DFT (r2SCAN) predicts that Eu<sub>3</sub>CdO [Pm-3m] has a net magnetic moment of 22.41 μB/formula unit. DFT-PBEsol gives VRuPt<sub>2</sub> [P4/mmm] a magnetic moment of 0.22 μB per formula unit.